Computed values

| formula | symmetry | functional | avg. distance from As to its 6 NNs [Å] | avg. distance from P to its 6 NNs [Å] |
|---|---|---|---|---|
| monoclinic Nb2As3P | Cm | PBEsol | 2.716 | 2.625 |